1. AuBiOTe (space group P4/nmm, tetragonal), (111) facet, outermost layer half a plane of Au, subsurface Bi, from the bulk band edges: r²SCAN surface ionization energy 4.72 eV
2. IrRu7 (space group Fmm2, orthorhombic): PBEsol elastic Debye temperature 550.4 K
3. Ru3Mo on amorphous HfO2: r²SCAN (remark: a learned potential made the glass; this method failed a lab check: effective work function on HfO₂) effective work function 4.193 eV
4. a-Hf0.75Si0.25O1.556N0.296: r²SCAN+rVV10 (remark: a learned potential made the glass) mean Born charge (Hf) 4.83 e, mean Born charge (N) -2.77 e, mean Born charge (O) -2.35 e, mean Born charge (Si) 3.43 e
5. rhombohedral B4C (space group R-3m, rhombohedral): r²SCAN static dielectric constant 8.7 [lab value: static permittivity = 10 (rhombohedral)]
6. film of Ni3Si(100) on BaSrTi2O6(110) [perovskite (100)]: r²SCAN+rVV10 (remark: this method failed a lab check: work of separation) work of separation 2.39 J/m²
7. BLaSi2Tc2 (space group P4/mmm, tetragonal): r²SCAN mean Bader charge (La) 1.56 e, mean Bader charge (Tc) -0.18 e, mean Bader charge (Si) -0.30 e, mean Bader charge (B) -0.61 e
8. BiMgRu (space group I4/mmm, tetragonal): r²SCAN absorption of a small sphere in water (400 to 700 nm) 13 μm²/μm³, absorption of a small sphere in water (700 to 1350 nm) 3.8 μm²/μm³
9. SrAu2SiSSe3 (space group P1): AM05 volume 25.5 Å³/atom
10. MnO6PdTe (space group P-31c, trigonal): r²SCAN+U bulk modulus 130 GPa
11. amorphous Al2O3, Si on O's site, mean over sites: HSE06 (remark: this method failed its lab check; a learned potential made the glass) transition level above valence band (-1/-2) 4.45 eV, transition level below conduction band (-1/-2) 1.01 eV, transition level above valence band (+2/0) 3.68 eV, transition level below conduction band (+2/0) 1.78 eV, transition level above valence band (0/-2) 4.78 eV, transition level below conduction band (0/-2) 0.68 eV
12. FeCoPd4 (space group C2/m): r²SCAN resistivity times mean free path along worst axis 11.9 ×10⁻¹⁶ Ω m², spin polarisation of current 47 %